First-principles data

Q: What does r²SCAN give for SrCu2Sn2 [P-1]?
A: The conventional cell volume (5 atoms) is 111.9 Å³.

Q: What does LDA give for gamma-nitrogen (N)?
A: The conventional cell volume (4 atoms) is 66.24 Å³ and the volume per atom is 16.56 Å³.

Task: estimate the SevenNet-l3i5 (machine-learned potential) result for WNbCrN₃ [No. 155].
Answer: conventional cell volume (hexagonal axes) 360.3 Å³ and number of formula units Z 6

Q: What does PBE give for Mn₂YNbO₆ [No. 9]?
A: The conventional cell volume (40 atoms) is 550.5 Å³.

Task: estimate the MACE-MPA-0 (machine-learned potential) result for delafossite AgAlO₂ [No. 166].
Answer: conventional cell volume (hexagonal axes, Z = 3) 138.2 Å³

Q: What does PET-OMat-S (machine-learned potential) give for Sr₂LuBiO₆ [No. 12]?
A: The conventional cell volume is 299.5 Å³, the number of formula units Z is 2 and the volume per atom is 14.98 Å³.

Q: What does PET-OMat-S (machine-learned potential) give for SnSiGe8C2 [Cm]?
A: The conventional cell volume is 483.4 Å³, the number of formula units Z is 2 and the volume per atom is 20.14 Å³.

Task: estimate the PBEsol+D3(BJ) result for PbGe₇ [No. 25].
Answer: conventional cell volume 391.2 Å³, number of atoms in the cell 16 and volume per atom 24.45 Å³

Task: estimate the PBE result for W₂MoSi₆ [No. 71].
Answer: conventional cell volume 245.6 Å³ and number of formula units Z 2

Q: What does r²SCAN give for Mg3Cu2Pb2P4 [P-3m1]?
A: The conventional cell volume (Z = 1) is 219.1 Å³.

Task: estimate the r²SCAN result for Ta₂NbCdP₂S₂ [No. 31].
Answer: conventional cell volume (Z = 2) 292.5 Å³

Task: estimate the PET-OMat-S (machine-learned potential) result for Zr₂CoNiSi₂ [No. 12].
Answer: conventional cell volume (Z = 2) 179.1 Å³

Task: estimate the PET-OMat-S (machine-learned potential) result for rock-salt RbF [No. 225].
Answer: conventional cell volume (Z = 4) 189.2 Å³

Q: What does MACE-MPA-0 (machine-learned potential) give for ZnAlPSe [R3m]?
A: The conventional cell volume (hexagonal axes, 12 atoms) is 264.5 Å³.

Task: estimate the r²SCAN result for LaBiRuAlO₆ [No. 146].
Answer: conventional cell volume (hexagonal axes, 30 atoms) 350.8 Å³

Q: What does PBEsol give for TiCoPtAl [No. 119]?
A: The conventional cell volume (Z = 2) is 107.1 Å³ and the volume per atom is 13.39 Å³.

Q: What does HSE06 give for wurtzite-derived Zn₂SbN₃?
A: The conventional cell volume (24 atoms) is 310.6 Å³ and the volume per atom is 12.94 Å³.

Task: estimate the vdW-DF-cx result for MgYLa2O [P4/mmm].
Answer: conventional cell volume 123.2 Å³ and number of formula units Z 1

Q: What does r²SCAN give for LaRhH₃ [No. 63]?
A: The conventional cell volume is 234.6 Å³ and the number of formula units Z is 4.

Q: What does PBEsol give for Fe₅Sb₄ [No. 87]?
A: The conventional cell volume (Z = 2) is 307.6 Å³.

Task: estimate the r²SCAN result for HfNiSi₂ [No. 51].
Answer: conventional cell volume 119.5 Å³ and number of formula units Z 2

Q: What does PBE give for Eu₂O₂(SO₄) [No. 15]?
A: The conventional cell volume (36 atoms) is 463.0 Å³.

Q: What does PBEsol give for RbTlTeSe4 [Cm]?
A: The conventional cell volume (14 atoms) is 414.3 Å³.

Q: What does SevenNet-l3i5+D3(BJ) (machine-learned potential) give for MgGeN2 [Cm]?
A: The conventional cell volume is 189.4 Å³, the number of formula units Z is 4 and the volume per atom is 11.84 Å³.

Q: What does PET-OMAD-S+D3(BJ) (machine-learned potential) give for S [No. 63]?
A: The conventional cell volume (8 atoms) is 165.8 Å³.

Task: estimate the r²SCAN result for Y₃CSe₂ [No. 70].
Answer: conventional cell volume 2053 Å³, number of formula units Z 16 and volume per atom 21.39 Å³

Task: estimate the LDA result for Cd3SeTe2 [P3m1].
Answer: conventional cell volume (Z = 1) 186.8 Å³ and volume per atom 31.13 Å³

Q: What does GFN1-xTB (tight binding) give for Ag5FCl4 [I4/mmm]?
A: The conventional cell volume (Z = 2) is 438.9 Å³ and the volume per atom is 21.95 Å³.

Q: What does r²SCAN give for Y₂FeCo₂ [No. 71]?
A: The conventional cell volume (10 atoms) is 180.8 Å³ and the volume per atom is 18.08 Å³.

Task: estimate the r²SCAN result for Co₂TiGa [No. 139].
Answer: conventional cell volume 98.32 Å³, number of formula units Z 2 and volume per atom 12.29 Å³

Task: estimate the PBEsol result for RbGaBiH [No. 156].
Answer: conventional cell volume 108.3 Å³ and number of atoms in the cell 4

Task: estimate the HSE12 result for Cs₂AgAuTe₂ [No. 187].
Answer: conventional cell volume (Z = 1) 224.6 Å³